| crystal | space group | theory | net magnetic moment μ [Bohr magnetons per atom] |
|---|---|---|---|
| C₂Fe₂V₃ | #139 | DFT (r2SCAN) | 0.4 |